{"compound": "rhombohedral SrNi2Cu", "space_group": "R-3m, rhombohedral", "method": "r2SCAN", "bare plasma frequency ωpl [eV]": 4.63, "rms band velocity at the Fermi level [×10⁵ m/s]": 4.54, "ρλ [×10⁻¹⁶ Ω m²]": 12.0, "ωp,min [eV]": 2.73, "maximum plasma frequency [eV]": 5.32, "figure of merit ρλ along the optimal transport axis [×10⁻¹⁶ Ω m²]": 9.06}